Compound  Symmetry  Method  Volume of the conventional unit cell (hexagonal axes) [Å³]  Number of formula units Z
Al7Cu3Co5Si  R3m  r²SCAN  567.8  3